compound & space group & case & theory & remark & result \\
\hline
AgInTe2(001)/CaO2(001) junction & - & - & r²SCAN+rVV10 with HSE06 band edges & - & valence band step from CaO2 to AgInTe2 1.94 eV; conduction band step from CaO2 to AgInTe2 -2.37 eV \\
Mn3SiO4F2 & Pnma, No. 62 & - & DFT-HSE06 & - & maximum absolute local magnetic moment on Mn (atomic-sphere integration) 4.23 μ_B \\
half-Heusler TiIrAs & F-43m & - & r²SCAN + spin-orbit coupling & The undoped crystal's own electrons and holes change the coefficient by 10 μV/K or more up to 10¹⁸ per cm³ at 900 K, and the second set's often at heavier doping and lower temperature too. Those values hang on the gap, and on giving electrons and holes the same relaxation time. r2SCAN usually makes a gap too narrow. HSE06 gives these bands a gap of 1.42 eV & thermoelectric power of the undoped crystal at 600 K with density-of-states scattering -353 uV/K; thermoelectric power of the undoped crystal at 900 K with density-of-states scattering -43 uV/K \\
amorphous 63Al2O3-31.9MgO-5La2O3 (mol%) & - & - & r²SCAN+rVV10 & a learned potential made the glass; this method failed its lab check; its conductivities tend to be low & AF thermal conductivity at 300 K 1.35 W/(m K); heat diffusivity at 300 K 0.554 mm²/s \\
NaCl(100) on BiCuS2(001) & - & - & r²SCAN+rVV10 & - & work of separation 0.242 J/m2; shortest nearest-neighbor distance across the interface 2.94 Å; interface dipole Δ -0.0886 eV \\
ordered Mg0.5Zn0.5Se0.5S0.5 & R3m, No. 160 & - & DFT-r2SCAN & - & ω_max 387 cm-1; maximum ωLO(Γ) 387 cm-1; ⟨ωph⟩ 201 cm-1; Debye temp. (from avg. phonon frequency) 386 K; maximum phonon gap 18 cm-1; vibrational zero-point energy 37.4 meV atom⁻¹ \\
ordered Ba0.5Sr0.5CuSeF & P4mm, No. 99 & - & DFT-r2SCAN & - & EFG Vzz (F) -1.30 ×10²¹ V/m²; η of the EFG at F 0.35 \\
amorphous SiO2 & - & interstitial Co, mean over sites, Fermi level at the valence band's top, against fcc Co & DFT-r2SCAN & the same calculation in HSE06 failed its lab check; a learned potential made the glass & ΔHf of the defect, charge state +2 -1.70 eV; ΔHf of the defect, charge state +1 -0.38 eV; ΔHf of the defect, charge state 0 3.99 eV \\
Cu2NbAl & P4/mmm, No. 123 & - & DFT-r2SCAN & - & rigidity modulus 60.4 GPa; E-modulus 161 GPa; Poisson's ratio 0.33; density 7.43 g cm⁻³; bulk modulus 160 GPa; universal anisotropy index (5G_V/GR + KV/KR − 6) 3.1 \\
Na2Rh3O6 & C2/m, No. 12 & - & DFT-r2SCAN & - & worst-axis resistivity scaling figure of merit ρ0 × λ 466 ×10⁻¹⁶ Ω m²; transport spin polarisation -98 % \\
BiPS4 & Ibca, No. 73 & Bi_i, in the growth environment that most promotes this defect & r²SCAN+rVV10 with HSE06 band edges & further charges may be stable; From another starting structure this defect rearranged the whole cell, so a lower form exists, its energies are upper limits, and its levels may be wrong & energy of formation for net charge +3 with the electron chemical potential at the VBM -3.38 eV; energy of formation for net charge +1 with the electron chemical potential at the VBM -0.06 eV \\
La6IrP2Se3 & P-1 & neutral La interstitial, 36-atom cell, from the pure elements & DFT-HSE06 & doubtful: it includes the strain energy of another functional's geometry & E_f 3.2 eV \\
Sr3Ir3Zn & Cmcm, No. 63 & - & DFT-r2SCAN & - & Ir 5d electron count per atom (filled states) 8.4; centre of gravity of the occupied Ir 5d states with respect to the Fermi energy -2.55 eV; Zn 3d electron count per atom (filled states) 10; centre of gravity of the occupied Zn 3d states with respect to the Fermi energy -7.35 eV \\
IrCu6 & R-3m & -1% uniaxial strain along [0001] & DFT-r2SCAN & - & atomic volume 12 Å³ per atom \\
Hf4Co3Ru & I4/mmm & - & DFT-r2SCAN & - & Hf 5d electron count per atom (filled states) 3.1; centre of gravity of the occupied Hf 5d states with respect to the Fermi energy -2.67 eV; Co 3d electron count per atom (filled states) 7.8; centre of gravity of the occupied Co 3d states with respect to the Fermi energy -2.43 eV; Ru 4d electron count per atom (filled states) 7.4; centre of gravity of the occupied Ru 4d states with respect to the Fermi energy -2.88 eV \\
YMgAg2 & P63/mmc, No. 194 & - & DFT-r2SCAN & - & enthalpy of formation -0.3 eV/atom \\